1. monoclinic NbO4Y in C2/m: DFT (r2SCAN) nearest neighbours (Nb–O) 1.81 Å, nearest neighbours (Y–O) 2.17 Å
2. triclinic CuO8SrW2 in P-1: r2SCAN+U nearest neighbours (W–O) 1.75 Å, nearest neighbours (Cu–O) 1.90 Å, nearest neighbours (Sr–O) 2.44 Å
3. Ag3Hf2F14 in P-1: DFT (r2SCAN) nearest neighbours (Hf–F) 1.94 Å, nearest neighbours (Ag–F) 2.02 Å
4. triclinic C12H11ClN4O in P-1: r2SCAN+rVV10 nearest neighbours (H–N) 1.01 Å, nearest neighbours (C–H) 1.08 Å, nearest neighbours (C–O) 1.22 Å, nearest neighbours (C–N) 1.32 Å, nearest neighbours (C–C) 1.39 Å, nearest neighbours (C–Cl) 1.73 Å
5. rhombohedral La2Rh5Zn12 in R-3m: DFT (r2SCAN) nearest neighbours (Rh–Zn) 2.55 Å, nearest neighbours (Rh–Rh) 2.60 Å, nearest neighbours (La–Rh) 2.93 Å
6. Rb2ZrAs2 in Ibam: r2SCAN+rVV10 nearest neighbours (Zr–As) 2.61 Å, nearest neighbours (Rb–As) 3.46 Å
7. Sc4Pt3Cu in R-3m: DFT (r2SCAN) nearest neighbours (Sc–Pt) 2.79 Å, nearest neighbours (Sc–Cu) 2.83 Å
8. tetragonal RuSi2TaY2 in P-4m2: DFT (r2SCAN) nearest neighbours (Ru–Si) 2.60 Å, nearest neighbours (Ta–Si) 2.60 Å, nearest neighbours (Y–Si) 2.94 Å
9. orthorhombic GdIrSi in Pnma: DFT (r2SCAN) nearest neighbours (Ir–Si) 2.45 Å, nearest neighbours (Gd–Ir) 2.97 Å
10. orthorhombic BaCl7Na5 in Cmcm: r2SCAN+rVV10 nearest neighbours (Na–Cl) 2.68 Å, nearest neighbours (Ba–Cl) 3.03 Å
11. orthorhombic SbScTi2 in Cmcm: DFT (r2SCAN) nearest neighbours (Ti–Ti) 2.85 Å, nearest neighbours (Sc–Sb) 2.92 Å
12. orthorhombic Mo5Nb7 in Cmmm: DFT (r2SCAN) nearest neighbours (Nb–Mo) 2.76 Å, nearest neighbours (Mo–Mo) 2.78 Å, nearest neighbours (Nb–Nb) 2.84 Å
13. K4ZnP2S8 in P-1: r2SCAN+rVV10 nearest neighbours (P–S) 2.02 Å, nearest neighbours (Zn–S) 2.35 Å, nearest neighbours (K–S) 3.07 Å
14. orthorhombic Ga3LaRh2 in Cmcm: DFT (r2SCAN) nearest neighbours (Rh–Ga) 2.47 Å, nearest neighbours (La–Ga) 3.11 Å
15. orthorhombic Ba2GaPd3 in Cmcm: DFT (r2SCAN) nearest neighbours (Pd–Ga) 2.48 Å, nearest neighbours (Ba–Pd) 3.11 Å
16. Rb3Ho2TmTe6 in C2/m: r2SCAN+rVV10 nearest neighbours (Tm–Te) 3.06 Å, nearest neighbours (Ho–Te) 3.08 Å, nearest neighbours (Rb–Te) 3.60 Å